Calculated properties

Q: What does r²SCAN give for orthorhombic Y$_2$Au$_3$In$_5$ (space group Cmc2$_1$)?
A: The bare plasma frequency ω$_{pl}$ is 3.24 eV, the RMS Fermi velocity is 5.69 ×10⁵ m/s, the ρ·λ is 28.2 ×10⁻¹⁶ Ω m², the ħω_p,min is 2.23 eV, the largest principal plasma frequency is 4.38 eV and the product of bulk resistivity and mean free path (ρ$_{0λ}$) along the optimal axis is 14.8 ×10⁻¹⁶ Ω m².

Task: estimate the r²SCAN result for La2InGa (space group Fm-3m).
Answer: bare plasma frequency ω$_{pl}$ 3.43 eV, RMS Fermi velocity 5.56 ×10⁵ m/s and ρ·λ 28.2 ×10⁻¹⁶ Ω m²

Q: What does r²SCAN give for rhombohedral Sr$_2$In$_{17}$ (space group R$\bar{3}$m)?
A: The bare plasma frequency ω$_{pl}$ is 4.33 eV, the RMS Fermi velocity is 7.26 ×10⁵ m/s, the ρ·λ is 20.2 ×10⁻¹⁶ Ω m², the ħω_p,min is 4.30 eV, the largest principal plasma frequency is 4.41 eV and the product of bulk resistivity and mean free path (ρ$_{0λ}$) along the optimal axis is 19.7 ×10⁻¹⁶ Ω m².

Q: What does r²SCAN give for cubic Ta$_3$Cr$_3$C (space group Fd$\bar{3}$m)?
A: The bare plasma frequency ω$_{pl}$ is 1.09 eV, the RMS Fermi velocity is 2.37 ×10⁵ m/s and the ρ·λ is 107 ×10⁻¹⁶ Ω m².

Q: What does r²SCAN give for MgHf5N6 (space group C2/m)?
A: The bare plasma frequency ω$_{pl}$ is 5.94 eV, the RMS Fermi velocity is 8.16 ×10⁵ m/s, the ρ·λ is 11.9 ×10⁻¹⁶ Ω m², the ħω_p,min is 4.93 eV, the largest principal plasma frequency is 6.67 eV and the product of bulk resistivity and mean free path (ρ$_{0λ}$) along the optimal axis is 9.71 ×10⁻¹⁶ Ω m².

Task: estimate the r²SCAN result for cubic Ba$_2$Sr$_6$Au (space group Fm$\bar{3}$m).
Answer: bare plasma frequency ω$_{pl}$ 1.64 eV, RMS Fermi velocity 2.11 ×10⁵ m/s and ρ·λ 43.4 ×10⁻¹⁶ Ω m²

Q: What does r²SCAN give for rhombohedral Au$_6$Zn$_{12}$Sn (space group R$\bar{3}$m)?
A: The bare plasma frequency ω$_{pl}$ is 5.31 eV, the RMS Fermi velocity is 8.27 ×10⁵ m/s, the ρ·λ is 15.6 ×10⁻¹⁶ Ω m², the ħω_p,min is 5.04 eV, the largest principal plasma frequency is 5.83 eV and the product of bulk resistivity and mean free path (ρ$_{0λ}$) along the optimal axis is 13.3 ×10⁻¹⁶ Ω m².

Task: estimate the r²SCAN+rVV10 result for tetragonal BaAu$_2$Sb$_2$ (space group P4/nmm).
Answer: bare plasma frequency ω$_{pl}$ 4.33 eV, RMS Fermi velocity 6.82 ×10⁵ m/s, ρ·λ 19.4 ×10⁻¹⁶ Ω m², ħω_p,min 2.68 eV, largest principal plasma frequency 4.95 eV and product of bulk resistivity and mean free path (ρ$_{0λ}$) along the optimal axis 15.1 ×10⁻¹⁶ Ω m²

Task: estimate the r²SCAN result for CaPdN (space group P42/mmc).
Answer: bare plasma frequency ω$_{pl}$ 4.41 eV, RMS Fermi velocity 5.52 ×10⁵ m/s, ρ·λ 14.0 ×10⁻¹⁶ Ω m², ħω_p,min 1.14 eV, largest principal plasma frequency 5.34 eV and product of bulk resistivity and mean free path (ρ$_{0λ}$) along the optimal axis 9.54 ×10⁻¹⁶ Ω m²

Task: estimate the r²SCAN result for orthorhombic LiLaPu$_2$N$_4$ (space group Cmcm).
Answer: bare plasma frequency ω$_{pl}$ 0.43 eV, RMS Fermi velocity 2.18 ×10⁵ m/s, ρ·λ 685 ×10⁻¹⁶ Ω m², ħω_p,min 0.10 eV, largest principal plasma frequency 0.61 eV and product of bulk resistivity and mean free path (ρ$_{0λ}$) along the optimal axis 384 ×10⁻¹⁶ Ω m²

Task: estimate the r²SCAN result for cubic MnRuIrGe (space group F$\bar{4}$3m).
Answer: bare plasma frequency ω$_{pl}$ 3.11 eV, RMS Fermi velocity 3.87 ×10⁵ m/s and ρ·λ 20.8 ×10⁻¹⁶ Ω m²

Task: estimate the r²SCAN result for Ba2Au3In4Bi (space group P-4m2).
Answer: bare plasma frequency ω$_{pl}$ 3.26 eV, RMS Fermi velocity 5.44 ×10⁵ m/s, ρ·λ 26.9 ×10⁻¹⁶ Ω m², ħω_p,min 1.82 eV, largest principal plasma frequency 3.78 eV and product of bulk resistivity and mean free path (ρ$_{0λ}$) along the optimal axis 20.5 ×10⁻¹⁶ Ω m²